DFT results

With r2SCAN+rVV10, we obtain for Tl2MgU2Se6 (space group C2/m) a formation energy of -1.21 eV per atom.
With r2SCAN, we obtain for Ti8AlSn2 (space group C2/m) a resistivity times mean free path along worst axis of 58.7 ×10⁻¹⁶ Ω m².
Calculations on ThRh₄B₄ (space group P4₂/nmc, tetragonal) with r2SCAN yield a mean Bader basin volume (Th) of 18.4 Å³, a mean Bader basin volume (Rh) of 14.6 Å³ and a mean Bader basin volume (B) of 7.9 Å³.
Calculations on C18H14F4I2N2S2 (space group P-1) with r2SCAN+rVV10 yield a bulk over shear modulus of 1.97, a longitudinal sound speed of 2.78 km/s, a transverse sound speed of 1.53 km/s, a mean sound speed of 1.71 km/s, a Debye temperature of 220 K and a minimum lattice thermal conductivity of 0.61 W/(m K).
With r2SCAN, we obtain for Sr₃Ru₂Ge₇ (space group Cmmm, orthorhombic) a formation energy of -0.39 eV per atom.
With r2SCAN+rVV10, we obtain for Sr₃Rh₂Sb₄ (space group C2/m, monoclinic) a states at the Fermi level per eV per atom of its element (Sr 4d) of 0.27, a states at the Fermi level per eV per atom of its element (Rh 4d) of 0.69, a states at the Fermi level per eV per atom of its element (Sb 5s) of 0.030 and a states at the Fermi level per eV per atom of its element (Sb 5p) of 0.33.
With SCAN+rVV10, we obtain for Hf₂NbAs (space group P4/mmm, tetragonal) a density of states within about 0.2 eV of the Fermi level of 0.554 states/eV per atom and a mean Fermi velocity of 4.348 10⁵ m/s.
Calculations on Ba₃AlO (space group Pm3̄m, cubic) with PET-OMAD-S (machine-learned potential) yield a lowest optical phonon at the zone centre (negative if imaginary) of 26.66 cm⁻¹.
Calculations on Sc₅Ga₃Al (space group P6₃/mcm, hexagonal) with r2SCAN yield a resistivity times mean free path along worst axis of 41.9 ×10⁻¹⁶ Ω m² and a spin polarisation of current of 3 %.
With HSE06, we obtain for Ac₂CuGaO₆ (space group P4/mmm, tetragonal) a sizes of the largest moments within atomic spheres (Cu) of 0.99 μB.
Calculations on LiFeW2O8 (space group C2/c) with r2SCAN+U yield a bulk over shear modulus of 1.90, a longitudinal sound speed of 5.34 km/s, a transverse sound speed of 2.97 km/s, a mean sound speed of 3.31 km/s, a Debye temperature of 445 K and a minimum lattice thermal conductivity of 1.3 W/(m K).
With r2SCAN+rVV10, we obtain for P-31c Ti6O(0001) on P63/mmc Ru(0001), fit 2 a work of separation of 5.84 J/m², a shortest distance across of 2.36 Å and a contact potential of -0.499 eV.
Calculations on SrY₂S₄ (space group Pnma, orthorhombic) (for T = 600 K) with r2SCAN yield a cubic forces at classical thermal displacements percent of harmonic of 25, a four phonon percent of heat carrying phonons scattering of 18 and a tunnelling percent of conductivity of 23.
With r2SCAN, we obtain for Ca₃Ti₂O₇ (space group Imm2, orthorhombic) a mean longitudinal polar phonon of 77 meV.
With PBEsol0, we obtain for Zn3CdHg2S6 (space group P1) a computed band gap of 2.62 eV.
Calculations on Sc₂Fe₅ZnB₂ (space group P4/mbm, tetragonal) with r2SCAN with spin–orbit coupling yield a spin magnetisation of 0.81 T.